HNbTe₂ (#160) | r²SCAN+rVV10 | mean in-plane effective mass of electrons me*: 0.50 mₑ